DFT results

Sc-Ni-Cu compound Sc2Ni9Cu [P4/mmm] by DFT (r2SCAN) -> ħω_p (intraband, unscreened) 3.70 eV, unscreened plasma energy (minimum over polarisation directions) 2.62 eV, lowest plasmon energy 10.86 eV, plasmonic quality factor −ε1/ε2 at 633 nm 0.27, solar absorptance of an opaque sample 38 %, daylight transmission at 10 nm thickness 20 %
cubic Ca2Ta2O7(100)/TiO2(112) [I4_1/amd] interface, lattice match 2 by r2SCAN+rVV10 -> work of interfacial separation 0.785 J/m^2, shortest distance across the interface 1.82 Å, interface dipole Δ 0.252 eV
C4H12Cl3CuN2 [C2/c] by r2SCAN+rVV10 -> principal component of the electric field gradient at the nitrogen site -2.00 ×10²¹ V/m², EFG asymmetry (N) 0.78, unsigned quadrupole coupling constant (QCC) of N 0.987 MHz, maximum nitrogen nuclear quadrupole resonance (NQR) frequency 0.932 MHz, principal component of the electric field gradient at the copper site 12.9 ×10²¹ V/m², EFG asymmetry (Cu) 0.12
CaCrTeO6 [P-31c] by DFT (r2SCAN) -> energy above the convex hull 17 meV atom⁻¹, cohesion energy 4.81 eV/atom, mass density 4.65 g/cm^3, formation energy with SOC -2.039 eV/atom
PdPt6Ag [Amm2] by DFT (r2SCAN) -> imaginary part of the interband dielectric function at 0.5 eV 148, imaginary part of the interband dielectric function at 0.75 eV 71, imaginary part of the interband dielectric function at 1 eV 48, imaginary part of the interband dielectric function at 1.25 eV 32, imaginary part of the interband dielectric function at 1.5 eV 24, imaginary part of the interband dielectric function at 2 eV 17
barium platinum oxide (Ba2PtO3) [Immm] by DFT (r2SCAN) -> computed min. direct gap 1.08 eV, computed band gap in the presence of spin-orbit coupling 0.40 eV
Hf2TiRh5 [Pbam] by DFT (r2SCAN) -> ωp 3.06 eV, rms band velocity at the Fermi level 3.42 ×10⁵ m/s, ρλ 20.6 ×10⁻¹⁶ Ω m², minimum plasma frequency 2.91 eV, maximum plasma frequency 3.21 eV, ρ × λ (best axis) 19.4 ×10⁻¹⁶ Ω m²
calcium aluminum ruthenium oxide (Ca2AlRuO6) [P4/mmm] by r2SCAN shifted to the HSE06 gap -> ordinary refractive index at 589 nm 2.93, refractive index for 589 nm light polarised parallel to the c-axis 3.06